Simulation summary

According to r2SCAN, Al8Mn5 (I4/mmm, no. 139) has a total magnetic moment per formula unit of 5.58 μ_B. According to r2SCAN, As4LiMo5 (I-4, no. 82) has a total magnetic moment per formula unit of 0.00 μ_B. At the HSEsol level, Mg4STe3 (Pmm2, no. 25) shows a total magnetic moment per formula unit of 0.00 μ_B. At the r2SCAN level, Ba4Bi4HfK4O24Sn3 (I4mm, no. 107) shows a total magnetic moment per formula unit of 0.00 μ_B. According to r2SCAN, Au3PdTi (Cm, no. 8) has a total magnetic moment per formula unit of 0.00 μ_B. According to r2SCAN, As3Pd4Se5 (R3, no. 146) has a total magnetic moment per formula unit of 0.00 μ_B. According to r2SCAN+U, MgMn2SnO6 (R3) has a total magnetic moment per formula unit of 8.0 μ_B. According to r2SCAN, η-diiron carbide (remark: the magnetic order is undecided) has a total magnetic moment per formula unit of 3.8 μ_B. At the r2SCAN+rVV10 level, BrCl3 (R-3) shows a total magnetic moment per formula unit of 0.00 μ_B. According to PBE0, lithium metaborate (LiBO2) (R-3m, no. 166) has a total magnetic moment per formula unit of 0.00 μ_B. According to r2SCAN, Zn2SiO4 (R-3) has a total magnetic moment per formula unit of 0.00 μ_B. According to r2SCAN, BiRh3Sn2 (P6mm, no. 183) has a total magnetic moment per formula unit of 0.00 μ_B. At the HISS level, Fe4Ge2IrPd (P-4m2, no. 115) (remark: another spin order may be lower) shows a total magnetic moment per formula unit of 12.47 μ_B. According to r2SCAN, Ir2O6Ra (P-31m, no. 162) has a total magnetic moment per formula unit of 0.00 μ_B. According to r2SCAN+rVV10, CuIn2AsTe2 (I-4m2) has a total magnetic moment per formula unit of 0.00 μ_B. At the HSE06 level, BeMgSe2 (I-42d, no. 122) shows a total magnetic moment per formula unit of 0.00 μ_B.